Calculated properties

O4TaTi (space group P-4m2) was studied in rSCAN (remark: another spin order may be lower), where its total magnetic moment equals 0.97 μB/formula unit.
Within r2SCAN, CoNi7 (space group Fm-3m) is found to have a magnetic moment of 6.92 μB/formula unit.
Within r2SCAN, HgK2Se4 (space group I-42d) is found to have a total spin moment of 0.00 μB/formula unit.
Within r2SCAN, CuMgO5Zn3 (space group Imm2) (remark: another spin order may be lower) is found to have a net magnetic moment per f.u. of 1.0 μ_B.
Within PBEsol, AuCoPd6S4Se4 (space group P-4) (remark: the magnetic order is undecided) is found to have a total magnetic moment per formula unit of 0.00 μB.
VScO3 (space group P63/mmc) was studied in PBEsol (remark: another spin order may be lower), where its net moment per formula unit equals 2.0 μB.
GaMnMoO6 (space group P4_2nm) was studied in r2SCAN+U, where its magnetic moment per formula unit equals 4.00 μB.
AsTl (space group F-43m) was studied in r2SCAN+rVV10, where its magnetic moment equals 0.00 μB/formula unit.
Na3Pa2Te6Y (space group C2/m) was studied in r2SCAN+rVV10, where its total spin moment equals 0.00 μB/formula unit.
CoInK2O4 (space group Cm) was studied in PBEsol, where its net magnetic moment equals 0.00 μB per formula unit.
Within r2SCAN+rVV10, As4B5O20Sb (space group C2) is found to have a magnetic moment of 0.00 μB per formula unit.
Within r2SCAN+rVV10, B3 AlSb is found to have a total spin moment per formula unit of 0.00 μB.
NbSbO4 (space group Pna21) was studied in r2SCAN+rVV10, where its net magnetic moment per f.u. equals 0.00 μ_B.
NiSc (space group Pm-3m) was studied in r2SCAN, where its total spin moment equals 0.00 μB per formula unit.
C10H10O2S2 (space group P-1) was studied in r2SCAN+D4, where its total spin moment equals 0.00 μB per formula unit.
Within MVS, Ti4Co3Cu (space group Pmmm) is found to have a net magnetic moment per f.u. of 1.71 μ_B.
Within r2SCAN, InNbPt (space group P4/nmm) is found to have a net magnetic moment per f.u. of 0.00 μ_B.
Within r2SCAN+D4, Cd(C4H4N2)(SCN)2 (space group C2/m) is found to have a magnetic moment of 0.00 μB per formula unit.
K2MgS4Si (space group P4_2/mcm) was studied in r2SCAN+rVV10, where its magnetic moment equals 0.00 μB/formula unit.
Pd2Pt3 (space group R-3m) was studied in r2SCAN (remark: the magnetic order is undecided), where its net magnetic moment per f.u. equals 1.4 μ_B.
Within r2SCAN, O6Ta3W (space group P-1) is found to have a magnetic moment per formula unit of 0.00 μB.
Sr4MnSn5O16 (space group C2/m) was studied in r2SCANh (remark: the magnetic order is undecided), where its magnetic moment per formula unit equals 3.00 μB.
F3Tl (space group Pnma) was studied in r2SCAN+rVV10, where its magnetic moment equals 0.00 μB/formula unit.
Within r2SCAN, Be2NdPt3 (space group Pnma) (remark: 4f moments left out) is found to have a magnetic moment per formula unit of 0.00 μB.